Ba2Sr(BO3)2 (R-3m), at 300 K | r²SCAN | lattice thermal conductivity 1.5 W/m-K | lattice thermal conductivity without isotope scattering 1.5 W/m-K | phonon thermal conductivity κph in grains of size 100 nm 1.3 W/m-K | phonon thermal diffusivity 0.78 mm²/s | isochoric heat capacity Cv 1.97 MJ/(m³ K) | heat-capacity-weighted mean anharmonic linewidth relative to frequency (%) 5.0
Ca2(BO3)Cl (P21/c), at 300 K | r²SCAN | lattice thermal conductivity along the a axis 4.0 W/m-K | b-axis lattice thermal conductivity 3.9 W/m-K | lattice thermal conductivity κl in the c direction 3.2 W/m-K
Ba2Ru3O10 (C2/m), at 300 K | r²SCAN | lattice thermal conductivity along the a axis 1.7 W/m-K | b-axis lattice thermal conductivity 1.5 W/m-K | lattice thermal conductivity κl in the c direction 1.6 W/m-K
Ca2CoWO6 (P21/c), at 600 K | r2SCAN+U | lattice thermal conductivity along the a axis 2.6 W/m-K | b-axis lattice thermal conductivity 2.5 W/m-K | lattice thermal conductivity κl in the c direction 2.7 W/m-K